1. orthorhombic NbAu [No. 67], substitutional W impurity at the Nb site, site fraction 1/16: PET-OMat-S (machine-learned potential) substitution energy 0.65 eV
2. amorphous Ge25Si13Te52Se10 (at.%): r2SCAN with HSE06's shift (remark: a learned potential made the glass) refractive index at 1550 nm 3.603
3. monoclinic Sb2S3 [No. 12], native S interstitial, optimal growth conditions for forming the defect: r2SCAN+rVV10 with HSE06 band edges formation energy with Fermi level in mid gap 0.38 eV
4. Mg4CdHgSn2Se8 [Pm], on the lattice of Mg4CdHgZn2Se8: HSE06 hybrid DFT (remark: doubtful: a control may not isolate what it is meant to, or may not be quite as described) theoretical band gap 0.68 eV
5. AuCrTe4 [P2/m]: r2SCAN+rVV10 nearest neighbours (Au–Te) 2.69 Å, nearest neighbours (Cr–Te) 2.73 Å
6. amorphous HfO2-ZrO2 (molar ratio 66:34): r2SCAN+rVV10 (remark: a learned potential made the glass) Cahill-Pohl minimum thermal conductivity at 300 K 0.93 W/(m K), Cahill-Pohl minimum thermal conductivity at high temperature 1.0 W/(m K), longitudinal speed of sound 4.99 km/s, transverse speed of sound 2.56 km/s
7. Cs2Li2VTe4 [C222]: r2SCAN+rVV10 site moments (V) 1.25 μB, site moments (Te) -0.05 μB
8. HfPdAs [P-62m]: r2SCAN meta-GGA resistivity times mean free path along worst axis 24.5 ×10⁻¹⁶ Ω m²
9. tetragonal SrRuRhGe2 [No. 119]: r2SCAN meta-GGA quadrupole coupling size (Ru) 19.5 MHz, highest NQR line (Ru) 5.86 MHz, field gradient Vzz (Rh) 3.27 ×10²¹ V/m², field gradient's asymmetry (Rh) 0.00, field gradient Vzz (Ge) 8.11 ×10²¹ V/m², field gradient's asymmetry (Ge) 0.52
10. hexagonal LiYbBi [No. 186]: r2SCAN+rVV10 mean Bader charge (Li) 0.85 e, mean Bader charge (Yb) 1.28 e, mean Bader charge (Bi) -2.12 e
11. monoclinic Rb3La2SmS6 [No. 12]: r2SCAN+rVV10 (remark: 4f levels left out) energy above hull 2 meV/atom, density 4.10 g/cm³
12. cubic Mg3ZnO4 [No. 221], substitutional Cl impurity at the O site, Wyckoff position 3d (0.5, 0, 0), growth conditions most favorable for the defect: r2SCAN with HSE06 band edges formation energy with Fermi level in mid gap 2.62 eV
13. orthorhombic Hg4MgS4Te [No. 44]: DFT (PBEsol) bulk modulus 55 GPa
14. cubic ZrIrSn [No. 216]: r2SCAN meta-GGA permittivity at 633 nm (ε1) 15, permittivity at 633 nm (ε2) 2.5
15. trigonal TlSrMnCl6 [No. 147]: r2SCAN+U+rVV10 mean spins with what they induce (Mn) 5 μB
16. clinopyroxene NaScGe2O6: r2SCAN meta-GGA lattice thermal conductivity in its best direction at 300 K by the Boltzmann equation in r2SCAN 3.99 W/(m K)
17. RbTmS2(0001) with a MgO(100) overlayer: r2SCAN+rVV10 work of separation 0.131 J/m², shortest distance across 3.99 Å, interface dipole 0.194 eV
18. MoCo2Ni [I4/mmm]: r2SCAN meta-GGA net moment 0.00 μB/atom
19. orthorhombic Ti6Rh5Ga [No. 71]: r2SCAN meta-GGA states at the Fermi level per eV per atom of its element (Ti 3d) 1.18, states at the Fermi level per eV per atom of its element (Rh 4d) 0.39, states at the Fermi level per eV per atom of its element (Ga 4s) 0.019, states at the Fermi level per eV per atom of its element (Ga 4p) 0.20
20. SrCaNi [P21/m]: r2SCAN+rVV10 (remark: metallic, and in good metals electrons carry most of the heat) bulk over shear modulus 2.20, longitudinal sound speed 3.17 km/s, transverse sound speed 1.69 km/s, mean sound speed 1.89 km/s, Debye temperature 177 K, minimum lattice thermal conductivity 0.36 W/(m K)
21. triclinic CaNiP2O7(101) [No. 2], terminated by O over Ni: r2SCAN+U filled surface states above valence top 0.40 eV, empty surface states below conduction bottom 0.27 eV, tensile surface stress averaged over directions 0.1 N/m
22. orthorhombic Ca2CdP2 [No. 36], conduction electrons: r2SCAN with spin–orbit coupling Seebeck coefficient at 300 K (doping 1e+18 per cm³) -476 μV/K, Seebeck coefficient at 300 K (doping 1e+19 per cm³) -284 μV/K, Seebeck coefficient at 300 K (doping 1e+20 per cm³) -136 μV/K, Seebeck coefficient at 300 K (doping 1e+21 per cm³) -42 μV/K
23. FrNa2BS3 [Pmmn]: r2SCAN+rVV10 shifted to the HSE06 gap refractive index at long wavelengths 1.94, electronic permittivity 3.75, refractive index at 589 nm 2.00, birefringence at long wavelengths 0.185, birefringence at 589 nm 0.217, Abbe number 21
24. Tl2UI4Br2 [C2/m]: r2SCAN+U energy of formation -1.09 eV/atom